[LDA] wurtzite InN: conventional cell volume (4 atoms) = 60.08 Å³
[GGA-PBEsol] Cd2SeTe (P-4m2, tetragonal): volume of the conventional unit cell = 124.8 Å³, number of formula units Z = 1
[r²SCAN] InGa2PAs2 (P3m1): cell volume V = 142.4 Å³, number of formula units Z = 1
[LDA] YTiInAl (P4mm, tetragonal) (remark: not the ground state): unit cell volume (4 atoms) = 79.77 Å³
[r²SCAN] GaSbO4 (P2/c, monoclinic): volume of the unit cell (Z = 2) = 126.7 Å³, volume per atom = 10.56 Å³
[r²SCAN] Y4PtZn (F-43m, cubic): cell volume = 2474 Å³, number of atoms in the cell = 96, volume per atom = 25.77 Å³
[SevenNet-0 (machine-learned potential)] TiNiSi (P-62m, hexagonal): volume of the unit cell (9 atoms) = 118.1 Å³
[AM05] A15 V3Au: cell volume V = 110.8 Å³, number of atoms in the cell = 8
[MACE-MPA-0 (machine-learned potential)] TiPtCu (P4/nmm, tetragonal): unit cell volume (Z = 2) = 89.80 Å³
[r²SCAN] Hf2NbFe (R-3m, rhombohedral): cell volume V (hexagonal axes, 72 atoms) = 1331 Å³
[HSE06] SrSnSi5N8 (Pmn21): volume of the unit cell (Z = 2) = 364.8 Å³
[r²SCAN] Hf3V2C3N2 (I4/mmm, tetragonal): unit cell volume = 218.6 Å³, number of formula units Z = 2
[GGA-PBEsol] cubic antiperovskite Ca3SnO: cell volume V (Z = 1) = 109.2 Å³, volume per atom = 21.84 Å³
[PET-OMat-S (machine-learned potential)] PtHgPb4 (I422, tetragonal): unit-cell volume (Z = 2) = 328.1 Å³
[MACE-MPA-0 (machine-learned potential)] MnPtPd2Ni4 (Pmmm, orthorhombic): volume of the unit cell (Z = 1) = 104.5 Å³
[optB88-vdW] Na4PdPtH4 (Cmmm): volume of the unit cell = 286.4 Å³, number of atoms in the cell = 20